compound & space group & theory & α at 589 nm (direct transitions only) [per μm] & maximum theoretical PV efficiency for a 0.5-micrometer-thick absorber (direct absorption only) [%] \\
\hline
K6SbO5Br & F-43m & r2SCAN+rVV10 shifted to the HSE06 gap & 0.00 & 9.7 \\
K2GaNpO6 & Fm-3m & r2SCAN shifted to the HSE06 gap & 0.00 & 2.3 \\